Formula & Symmetry & Theory & Result & experimental value \\
\hline
Chevrel phase ErMo$_6$S$_8$ & - & r2SCAN & modulus of rigidity 46.9 GPa; tensile modulus 121 GPa; Poisson's ratio σ 0.29; mass density 6.13 g/cm3; bulk modulus B 92.4 GPa; universal anisotropy factor A$_U$ 1.5 & - \\
Ag$_2$AuS$_2$ & I4/mmm, #139 & r²SCAN+rVV10 & modulus of rigidity 13.7 GPa; tensile modulus 38.3 GPa; Poisson's ratio σ 0.40; mass density 7.85 g/cm3; bulk modulus B 58.8 GPa; universal anisotropy factor A$_U$ 15 & - \\
SrGa$_2$Sn$_2$ & I4/mmm, #139 & r2SCAN & modulus of rigidity 10.8 GPa; tensile modulus 30.1 GPa; Poisson's ratio σ 0.40; mass density 5.95 g/cm3; bulk modulus B 49.6 GPa; universal anisotropy factor A$_U$ 17 & - \\
HfP & R3m, #160 & r2SCAN & modulus of rigidity 90.0 GPa; tensile modulus 225 GPa; Poisson's ratio σ 0.25; mass density 9.67 g/cm3; bulk modulus B 150 GPa; universal anisotropy factor A$_U$ 0.43 & HfP (hexagonal, P63/mmc): density = 9.78 g/cm³ (theoretical density) \\
AgGa$_4$Sn & C2/m, #12 & r2SCAN & modulus of rigidity 10.3 GPa; tensile modulus 29.2 GPa; Poisson's ratio σ 0.42; mass density 6.74 g/cm3; bulk modulus B 58.3 GPa; universal anisotropy factor A$_U$ 3.7 & - \\
Rb$_8$Ge$_4$Sb$_4$O$_3$S$_{13}$I$_4$ & P1, #1 & r²SCAN+rVV10 & modulus of rigidity 6 GPa; tensile modulus 15 GPa & - \\
Sc$_4$Ag$_3$Sn & P4/mmm, #123 & r2SCAN & modulus of rigidity 34.6 GPa; tensile modulus 91.6 GPa; Poisson's ratio σ 0.32; mass density 6.26 g/cm3; bulk modulus B 86.3 GPa; universal anisotropy factor A$_U$ 1.3 & - \\
Y$_4$Cu$_2$S & C2/m, #12 & r2SCAN & modulus of rigidity 29.5 GPa; tensile modulus 77.5 GPa; Poisson's ratio σ 0.31; mass density 5.15 g/cm3; bulk modulus B 68.8 GPa; universal anisotropy factor A$_U$ 0.48 & - \\
Mn$_2$N & P4$_2$/mnm, #136 & r2SCAN & modulus of rigidity 68 GPa; tensile modulus 171 GPa & - \\